* orthorhombic K₂Co₂(SO₄)₃ (P2₁2₁2₁, No. 19): r2SCAN+U mean Bader charge on potassium atoms 0.90 e, mean Bader charge on cobalt atoms 1.55 e, mean Bader charge on sulfur atoms 4.10 e, mean Bader charge on oxygen atoms -1.43 e
* tetragonal Pt₉Cu₂Au (P4/mmm, No. 123): r2SCAN mean Bader charge on platinum atoms -0.12 e, mean Bader charge on copper atoms 0.51 e, mean Bader charge on gold atoms 0.06 e
* Mg5Ni (C2/m): r2SCAN mean Bader charge on magnesium atoms 0.95 e
* monoclinic Cs₃Sr₂PaSe₆ (C2/m, No. 12): r2SCAN+rVV10 mean Bader charge on cesium atoms 0.77 e, mean Bader charge on strontium atoms 1.51 e, mean Bader charge on protactinium atoms 2.21 e, mean Bader charge on selenium atoms -1.26 e
* Li2B10H10 (P6422): r2SCAN mean Bader charge on lithium atoms 0.91 e, mean Bader charge on boron atoms 0.47 e, mean Bader charge on hydrogen atoms -0.65 e
* BaSr6Ca2 (C2/m): r2SCAN mean Bader charge on barium atoms 0.32 e, mean Bader charge on strontium atoms 0.26 e, mean Bader charge on calcium atoms -0.95 e
* NaCaAlF6·H2O (C2/c): r2SCAN mean Bader charge on sodium atoms 0.92 e, mean Bader charge on calcium atoms 1.71 e, mean Bader charge on aluminum atoms 2.64 e, mean Bader charge on oxygen atoms -1.26 e, mean Bader charge on hydrogen atoms 0.63 e, mean Bader charge on fluorine atoms -0.88 e
* monoclinic Cs₃VCl₆ (P2₁/c, No. 14): r2SCAN+U+rVV10 mean Bader charge on cesium atoms 0.87 e, mean Bader charge on vanadium atoms 1.81 e, mean Bader charge on chlorine atoms -0.74 e
* triclinic C₁₂H₁₈FeO₆Sn (P1̄, No. 2): r2SCAN+rVV10 mean Bader charge on iron atoms 0.64 e, mean Bader charge on tin atoms 1.67 e, mean Bader charge on hydrogen atoms 0.02 e, mean Bader charge on carbon atoms 0.38 e, mean Bader charge on oxygen atoms -1.20 e
* tetragonal Sc₁₂AgAl₃ (P4/mmm, No. 123): r2SCAN mean Bader charge on scandium atoms 0.95 e, mean Bader charge on silver atoms -2.47 e, mean Bader charge on aluminum atoms -2.39 e
* Ba2AuZn3Ga4 (P-4m2): r2SCAN mean Bader charge on barium atoms 1.24 e, mean Bader charge on gold atoms -0.97 e, mean Bader charge on zinc atoms -0.23 e, mean Bader charge on gallium atoms -0.21 e
* monoclinic Nb₂NiGe₂ (C2/m, No. 12): r2SCAN mean Bader charge on niobium atoms 1.02 e, mean Bader charge on nickel atoms -0.57 e, mean Bader charge on germanium atoms -0.74 e